Computed values

SnO₂(110)–Ir(001) interface / r²SCAN+rVV10 (remark: this method failed a lab check: a work of adhesion's change between two substrates) / work of separation 2.03 J m⁻² / work of adhesion (lesser of the work of separation and twice the metal surface energy) 2.03 J m⁻² / contact angle (CA) 115 °